crystal, symmetry, method, remark, result
Mg4SeTe3, R3m, DFT-LDA, -, cell volume (hexagonal axes) 748.6 Å³; number of atoms in the cell 24; volume per atom 31.19 Å³
Rb2Y2W3O13, C2/c, r2SCAN meta-GGA, -, cell volume (Z = 4) 1634 Å³; volume per atom 20.42 Å³
thortveitite-type Mn2P2O7, C2/m, DFT-LDA, -, cell volume 243.7 Å³; number of formula units Z 2
Rh3Co4Ru, Cm, PET-OMat-S (machine-learned potential), -, cell volume 198.6 Å³; number of formula units Z 2
ZrHf3Si4, Pm, DFT (PBE), -, cell volume 138.9 Å³; number of atoms in the cell 8
lakargiite (CaZrO3), -, DFT (PBEsol), -, cell volume (20 atoms) 254.4 Å³; volume per atom 12.72 Å³
HgZnSe2, Cm, r2SCAN meta-GGA, -, cell volume (8 atoms) 208.2 Å³
Ta5Pt, Cmmm, EAM (force field), -, cell volume 214.2 Å³; number of formula units Z 2
Ca6GaBi2, P-62m, r²SCAN+rVV10, -, cell volume (Z = 1) 283.6 Å³
ScLaO3, C2/c, DFT (PBEsol), -, cell volume 523.0 Å³; number of atoms in the cell 40
FeAu3, Pm-3m, WC, not the ground state, cell volume (4 atoms) 64.78 Å³
cubic double perovskite Ba2YbTaO6, -, r²SCAN+rVV10, -, cell volume (Z = 4) 586.8 Å³; volume per atom 14.67 Å³